ZrSiC2 (space group P3m1, trigonal) by PBE => unit cell volume 161.3 Å³, number of atoms in the cell 12
MgYAg2 (space group Fm-3m, cubic) by OFR2 => cell volume V 328.2 Å³, number of atoms in the cell 16
PdCu5 (space group P-62m, hexagonal) by SevenNet-0 (machine-learned potential) => unit cell volume (Z = 1) 74.64 Å³
WMo3N6 (space group P6322) by r2SCAN => cell volume 219.2 Å³, number of formula units Z 2
Cs2Li3F5 (space group P321) by r2SCAN => cell volume V (10 atoms) 190.7 Å³
LiBa4MnW2O12 (space group P3m1, trigonal) by r2SCAN+U => cell volume (Z = 2) 558.4 Å³, volume per atom 13.96 Å³
W4S6TeSe (space group P1, triclinic) by GFN1-xTB (tight binding) (remark: doubtful: it relaxed to a cell whose proportions differ from the given one's by over 8%) => unit cell volume 210.0 Å³, number of formula units Z 1
Ge3Si5 (space group Cm, monoclinic) by PET-MAD-S 1.6 (machine-learned potential) => unit cell volume 356.7 Å³, number of formula units Z 2, volume per atom 22.29 Å³
ordered Na0.25Li1.75O (space group Cm, monoclinic) by PBEsol => cell volume (24 atoms) 213.4 Å³
Y2ScN3 (space group Immm, orthorhombic) by HSE06 => cell volume 161.9 Å³, number of formula units Z 2
Ga4BP5 (space group I-4, tetragonal) by r2SCAN => unit-cell volume 364.1 Å³, number of atoms in the cell 20, volume per atom 18.21 Å³
NiCu (space group Pm-3m, cubic) by PBEsol => cell volume 21.79 Å³, number of atoms in the cell 2, volume per atom 10.89 Å³
NiSi2O5 (space group P2/c) by r2SCAN+U => conventional cell volume 188.0 Å³, number of atoms in the cell 16
β-MgAgSb by r2SCAN => cell volume 133.1 Å³, number of formula units Z 2
TaGe (space group Cmmm, orthorhombic) by LDA => volume of the unit cell (4 atoms) 73.70 Å³
ordered In0.5Ga0.25Al0.25As (space group Cm, monoclinic) by PBEsol => cell volume V 809.5 Å³, number of atoms in the cell 32, volume per atom 25.30 Å³
bct Si (space group I4/mmm, tetragonal) by SevenNet-0 (machine-learned potential) => cell volume (8 atoms) 170.7 Å³
Sr2CoGe (space group R3m) by SG4 => cell volume V (hexagonal axes) 359.9 Å³, number of atoms in the cell 12
BiZn2VO6 (space group P-1, triclinic) by r2SCANh => unit-cell volume 258.8 Å³, number of formula units Z 2
Al4HfZrC5 (space group R3m, rhombohedral) by PET-MAD-S 1.6 (machine-learned potential) => unit cell volume (hexagonal axes) 393.5 Å³, number of formula units Z 3
Nb3MoO8 (space group C222, orthorhombic) by PBEsol => unit cell volume 274.5 Å³, number of atoms in the cell 24
GeVCSn (space group Pmm2, orthorhombic) by PET-MAD-S 1.6 (machine-learned potential) => volume of the unit cell (Z = 1) 73.74 Å³, volume per atom 18.43 Å³
Pd4Cu3InSn (space group Cm, monoclinic) by HSE06 => cell volume V 272.6 Å³, number of atoms in the cell 18
Cd24Zn7CoO32 (space group Cm) by r2SCAN => volume of the conventional unit cell 1923 Å³, number of atoms in the cell 128
Ca4Nd4Cu3Al2O16 (space group Cmcm) by r2SCAN => volume of the unit cell (Z = 4) 1390 Å³, volume per atom 11.98 Å³
Sn3SSe2 (space group I4/mmm, tetragonal) by PBE => cell volume 327.2 Å³, number of formula units Z 2
Pt4Si3Ge (space group Pm, monoclinic) by PBE => conventional cell volume 126.1 Å³, number of formula units Z 1, volume per atom 15.76 Å³
TlGeSbI6 (space group P312) by vdW-DF2 => cell volume V 410.9 Å³, number of formula units Z 1
LiZr4S8 (space group F-43m) by r2SCAN => unit cell volume 1174 Å³, number of formula units Z 4
VMoNbS6 (space group Cm, monoclinic) by r2SCAN+D3(BJ) => volume of the conventional unit cell 323.1 Å³, number of formula units Z 2
Ni2PdSn4 (space group R-3m, rhombohedral) by PBEsol => cell volume V (hexagonal axes, 21 atoms) 394.5 Å³
AgAu3Al4O8 (space group R-3m, rhombohedral) by r2SCAN => unit cell volume (hexagonal axes) 532.9 Å³, number of formula units Z 3